DFT results

compound	space group	theory	remark	result
trigonal Rh2Al2Bi	P-3m1, trigonal	r2SCAN+rVV10	-	total magnetic moment 0.00 μB per formula unit
monoclinic ZrV2Te4	Cm, monoclinic	LDA	-	magnetic moment per formula unit 0.02 μB
hexagonal Y2AgPO2	P6_3/mmc, hexagonal	r²SCAN	-	magnetic moment 0.00 μB/formula unit
tetragonal Mn4Al4SiGe3	I4mm, tetragonal	PBEsol	another spin order may be lower	magnetic moment per formula unit 6.55 μB
triclinic AgNp4O12	P-1, triclinic	r²SCAN	-	net moment per formula unit 1.00 μB
Ni11Ir	P-3m1	r²SCAN	-	total magnetic moment per formula unit 9.17 μ_B
monoclinic GdCoC2	Cc, monoclinic	HSE06	another spin order may be lower	total spin moment 7.00 μB per formula unit
Li2CdPb	F-43m	r²SCAN	-	total magnetic moment per formula unit 0.00 μ_B
rhombohedral S6O18	R-3, rhombohedral	r2SCAN+D4	-	total magnetic moment per formula unit 0.00 μ_B
tetragonal Zr2SiP3	P-4m2, tetragonal	LDA	-	total spin moment 0.00 μB/formula unit
cubic TlPaO3	Pm-3m, cubic	r²SCAN	-	magnetic moment per formula unit 0.00 μB
orthorhombic Rb2MnTe2	Ibam, orthorhombic	PBE	-	magnetic moment 0.00 μB per formula unit
monoclinic PbMn2Br6	C2/m, monoclinic	TASK	other calculations of this phase find no net moment	total magnetic moment per formula unit 10.00 μ_B
PbPdF6	R-3m	HSE06	-	net magnetic moment 0.00 μB/formula unit
tetragonal dicalcium manganate (Ca2MnO4)	I4_1/acd, tetragonal	r2SCAN+U	-	total spin moment 0.00 μB/formula unit
tetragonal Co2AlSi	P4/mmm, tetragonal	PBEsol	-	net magnetic moment 1.10 μB/formula unit